Calculated properties

MACE-MPA-0+D3(BJ) (machine-learned potential) predicts that SrS2O6 in R3 has a cell volume V (hexagonal axes) of 503.7 Å³ and a number of formula units Z of 3.

WC gives tetragonal CaZnF4 in I41/a a volume of the conventional unit cell (Z = 4) of 293.0 Å³ and a volume per atom of 12.21 Å³.

r2SCAN+rVV10 predicts that ZnGa2As2 in P3m1 has a volume of the conventional unit cell of 109.7 Å³ and a number of atoms in the cell of 5.

SevenNet-l3i5 (machine-learned potential) predicts that monoclinic Pb2SSe in C2/m has a volume of the unit cell of 456.9 Å³ and a number of formula units Z of 4.